First-principles data

Formula	Symmetry	Method	Superconducting temperature by isotropic Eliashberg theory in r2SCAN [K]
ScNi₂Ge	P6₃/mmc	isotropic Eliashberg theory in r²SCAN	0.0